DFT results

r²SCAN with HSE06 band edges run on monoclinic Sr3Al2P4 (C2/c, no. 15), P self-interstitial (P_{i}) finished: (0/+1) defect level above the top of the valence band = 0.53 eV, (0/+1) defect level below the bottom of the conduction band = 1.45 eV, (-1/0) defect level above the top of the valence band = 0.95 eV, (-1/0) defect level below the bottom of the conduction band = 1.03 eV